Simulation summary

According to DFT-r2SCAN, La4PdIn (C2/c) has a La 5d partial density of states at the Fermi level per eV per La atom of 0.90, a La 4f partial density of states at the Fermi level per eV per La atom of 0.092, a Pd 4d partial density of states at the Fermi level per eV per Pd atom of 0.17, an In 5s partial density of states at the Fermi level per eV per In atom of 0.029 and an In 5p partial density of states at the Fermi level per eV per In atom of 0.47.
According to DFT-r2SCAN, a (100)-oriented surface of NiPt8 (I4/mmm) (terminated by 3 Pt, with 3 Pt beneath) has a work function Φ of 5.38 eV.
According to DFT-r2SCAN, a (001)-oriented surface of ThCo2Sn2 (P4/nmm) (terminated by a half layer of Sn, with Co beneath) has a local moment on the cobalt atoms nearest the surface of 0.20 Bohr magnetons.
At the DFT-r2SCAN level, Ba4In6O13 (Iba2) shows a highest phonon frequency ω_max of 731 1/cm, a frequency of the uppermost LO branch as q → 0 of 731 1/cm, an average phonon frequency of 265 1/cm, a Debye temperature from the first moment of the phonon density of states of 509 K, a widest phononic band gap of 0 1/cm and a vibrational energy at 0 K of 49.4 meV atom⁻¹.